a-Zn-Ga-W-O (cation ratio Zn:Ga:W = 78:12:10) / r²SCAN+rVV10 (remark: a learned potential made the glass) / density: 5.86 g/cm³
a-Te-As-Ge (23 at.% As and 21 at.% Ge, balance Te) / r²SCAN+rVV10 (remark: a learned potential made the glass) / density: 5.319 g/cm³ / Young's modulus: 22.114 GPa / mean coordination: 2.677 / mean bond length: 2.633 Å / formation energy: 0.080 eV/atom
HfTa3Ni2 in P6/mmm / DFT-r2SCAN / density: 13.19 g/cm³ / cohesive energy: 6.41 eV/atom / states at Fermi level: 1.009 per eV per atom
MnCo2Pd3Ni9 in Cm / DFT-PBEsol / density: 9.815 g/cm³ / mean distance to the nearest neighbour: 2.464 Å / lattice constant a: 4.414 Å / lattice constant b: 7.647 Å / lattice constant c: 10.34 Å / β of the conventional cell: 98.23 °